Calculated properties

With r²SCAN, we obtain for Th2N2ClF [R3m] a highest Γ-point phonon frequency of the simulation cell of 626.8 cm^-1.